According to DFT (r2SCAN), monoclinic Ga2Zn4Ti3 in C2/m has a mean net atomic charge of Ti from Bader analysis of 1.17 e, a mean net atomic charge of Zn from Bader analysis of -0.51 e and a mean net atomic charge of Ga from Bader analysis of -0.72 e.
At the r2SCAN+rVV10 level, RbLiLaBr5 in C2/c shows a Vzz(Rb) of 4.17 ×10²¹ V/m², a Rb quadrupolar asymmetry parameter ηQ of 0.40, a magnitude of the Rb quadrupole coupling constant of 13.5 MHz, a highest zero-field quadrupole resonance frequency of the Rb nuclei of 6.91 MHz, a Vzz(Li) of -0.028 ×10²¹ V/m² and a Li quadrupolar asymmetry parameter ηQ of 0.88.
According to DFT (r2SCAN), RbCu(CO3)2 in R-3 has a Cu magnetic moment of 1.01 Bohr magnetons and an O magnetic moment of 0.12 Bohr magnetons.
At the HSE06+D3 level, tetragonal BeMg3Se4 in I-42m shows a calculated smallest direct band-gap energy Eg,dir of 3.91 eV, a calculated Eg (with SOC) of 3.77 eV, a density ρ of 3.63 g/cc and a ΔE vs. competing phases of 101 meV/atom.